Computed values

## CuSn<sub>4</sub> [Ccce, no. 68]
r²SCAN-L results
unit cell volume (20 atoms): 487.7 Å³
volume per atom: 24.39 Å³

## LiFe<sub>4</sub>CrO<sub>8</sub> [C2/m, no. 12]
r²SCAN+U results
unit cell volume: 287.3 Å³
number of atoms in the cell: 28

## Cs<sub>2</sub>PdS<sub>2</sub> [Cmc2<sub>1</sub>, no. 36]
PET-MAD-S 1.6 (machine-learned potential) results
unit cell volume: 603.7 Å³
number of atoms in the cell: 20
volume per atom: 30.19 Å³

## In<sub>2</sub>PSb [R3m, no. 160]
PET-OMAD-S (machine-learned potential) results
unit cell volume (hexagonal axes): 357.1 Å³
number of atoms in the cell: 12
volume per atom: 29.76 Å³